First-principles data

With r2SCAN, we obtain for Sr15Ag4O24 (P2, #3) a volume of the conventional unit cell of 656.2 Å³ and a number of formula units Z of 1.

With PET-MAD-S 1.6 (machine-learned potential), we obtain for AlB2-type TaB2 (P6/mmm) a volume of the conventional unit cell (Z = 1) of 27.37 Å³.

With rev-vdW-DF2, we obtain for WSSe (Cm) a volume of the conventional unit cell of 348.3 Å³ and a number of atoms in the cell of 18.

Calculations on Mg2CdZnTe3Se (Pmm2, #25) with PBEsol yield a volume of the conventional unit cell (8 atoms) of 242.5 Å³ and a volume per atom of 30.31 Å³.

Calculations on FrRb4H5 (Immm, #71) with HSE06 yield a volume of the conventional unit cell (20 atoms) of 578.0 Å³.

Calculations on Na2Mn2PdO6 (C2/m, #12) with r2SCAN+U yield a volume of the conventional unit cell of 259.6 Å³ and a number of formula units Z of 2.

With r2SCAN, we obtain for Sc2InYN4 (P2/m, #10) a volume of the conventional unit cell of 100.1 Å³ and a number of atoms in the cell of 8.

With PBEsol, we obtain for YPtAuAg (I-4m2, #119) a volume of the conventional unit cell (8 atoms) of 145.2 Å³ and a volume per atom of 18.14 Å³.

Calculations on Y3RuSn3Ge2 (P-62m, #189) with r2SCAN+rVV10 yield a volume of the conventional unit cell (9 atoms) of 199.3 Å³.

Calculations on Cd4Zn2SeSTe4 (C2, #5) with Stillinger-Weber (force field) yield a volume of the conventional unit cell of 704.5 Å³ and a number of atoms in the cell of 24.

With PBEsol, we obtain for TiPd2Cd (P4/mmm, #123) a volume of the conventional unit cell (Z = 1) of 64.37 Å³.

With Hartree-Fock, we obtain for AlSiO3 (P-31m, #162) a volume of the conventional unit cell (Z = 2) of 106.3 Å³ and a volume per atom of 10.63 Å³.

Calculations on RbAg2F3 (Immm) with LDA yield a volume of the conventional unit cell of 188.1 Å³ and a number of formula units Z of 2.

Calculations on SrCa6Ni2 (Immm, #71) with r2SCAN yield a volume of the conventional unit cell (Z = 4) of 1209 Å³.

Calculations on Ba2ZrPbO6 (P4/mmm) with PBE yield a volume of the conventional unit cell (10 atoms) of 157.7 Å³ and a volume per atom of 15.77 Å³.

With PBE, we obtain for Sr3Ag (Pm-3m, #221) a volume of the conventional unit cell of 163.7 Å³ and a number of formula units Z of 1.

Calculations on beta-CdTeO3 (Pnma, #62) with optB88-vdW yield a volume of the conventional unit cell of 1216 Å³ and a number of atoms in the cell of 80.

Calculations on MgBePb2P2As2 (P1, #1) with SevenNet-0 (machine-learned potential) yield a volume of the conventional unit cell of 207.2 Å³ and a number of atoms in the cell of 8.

Calculations on Na4Li (R-3m, #166) with r2SCAN yield a volume of the conventional unit cell (hexagonal axes) of 515.5 Å³, a number of formula units Z of 3 and a volume per atom of 34.37 Å³.

Calculations on LaPd9Sn2 (P4/mmm, #123) with r2SCAN yield a volume of the conventional unit cell (Z = 1) of 202.6 Å³.

With r2SCAN+rVV10, we obtain for AcPtSi (P4/nmm, #129) a volume of the conventional unit cell of 141.2 Å³ and a number of atoms in the cell of 6.

With PBEsol, we obtain for AgBiTe2 (Pnma, #62) a volume of the conventional unit cell of 509.3 Å³ and a number of atoms in the cell of 16.

Calculations on MnAu2Ga (Fm-3m, #225) with PBEsol yield a volume of the conventional unit cell (16 atoms) of 252.5 Å³.

Calculations on SrCO3 (R3m, #160) with r2SCAN yield a volume of the conventional unit cell (hexagonal axes) of 192.0 Å³ and a number of formula units Z of 3.

Calculations on Mo2Ge (P-31m, #162) with r2SCAN yield a volume of the conventional unit cell (Z = 3) of 167.2 Å³.

With PBEsol, we obtain for Al2PAs (R3m, #160) a volume of the conventional unit cell (hexagonal axes) of 259.9 Å³ and a number of formula units Z of 3.

Calculations on Te2SO7 (Pmn2_1, #31) with r2SCAN+rVV10 yield a volume of the conventional unit cell (20 atoms) of 273.4 Å³.

With SevenNet-0 (machine-learned potential), we obtain for TaAl12 (Im-3, #204) a volume of the conventional unit cell of 439.1 Å³, a number of formula units Z of 2 and a volume per atom of 16.89 Å³.

With LDA, we obtain for InS (Pnnm) (remark: doubtful: it relaxed to a cell whose proportions differ from the given one's by over 8%) a volume of the conventional unit cell of 176.6 Å³ and a number of atoms in the cell of 8.

Calculations on SrLaAlTcO6 (Pmma, #51) with r2SCAN yield a volume of the conventional unit cell (80 atoms) of 936.8 Å³.

With SevenNet-0 (machine-learned potential), we obtain for PbCaNb2O6 (P4/mmm) a volume of the conventional unit cell (Z = 1) of 135.0 Å³.

With optB88-vdW, we obtain for HfVN2 (P-6m2, #187) a volume of the conventional unit cell of 40.74 Å³ and a number of atoms in the cell of 4.